First-principles data

BaLaMg2 in Pmm2
functional: DFT-r2SCAN
hyperbolic spectral bandwidth Δ(ħω): 0.00 eV
average interband ε₂ between 800 and 2500 nm: 34

elemental silicon, Au–vacancy defect pair (AuSi–VSi)
functional: DFT-HSE06
remark: shallow levels aren't counted
charge state stable across the entire band gap: -1 e